Computed values

* Zn2SSe (space group #160): Stillinger-Weber (force field) cell volume (hexagonal axes) 257.1 Å³, number of formula units Z 3, volume per atom 21.42 Å³